Formula & Space group & System & Functional & Calculated band-gap energy [eV] \\
\hline
kesterite Cu2S4SnZn & - & uniaxial [001] strain of +3% & WC & 0.19 \\
CePSe & C2/m & - & DFT-r2SCAN & 0.00 \\
Ag5Zr & Cmmm & in the unit cell of ZrPd5 & AM05 & 0.00 \\
Ag5FCl4 & I4/mmm & - & HSE06@PBE & 1.76 \\